Calculated properties

Within r²SCAN, Tl2Cu2HfS4 (C2/m, #12) is found to have a mean Bader charge (Tl) of 0.62 e, a mean Bader charge (Cu) of 0.47 e, a mean Bader charge (Hf) of 2.22 e and a mean Bader charge (S) of -1.10 e.
Within r²SCAN, Zr5Nb (P-62m, #189) is found to have an electrons per atom (filled shells, Zr 4d) of 3.1, a band centre from the Fermi level (filled shells, Zr 4d) of -1.69 eV, an electrons per atom (filled shells, Nb 4d) of 4.3 and a band centre from the Fermi level (filled shells, Nb 4d) of -1.67 eV.
TiW (Cmmm, #65) was studied in r²SCAN, where its theoretical band gap with spin-orbit coupling equals 0.00 eV.
Within r²SCAN, Zr2CoAl3 (P6_3/mmc, #194) is found to have a nearest neighbours (Co–Al) of 2.57 Å and a nearest neighbours (Zr–Al) of 3.01 Å.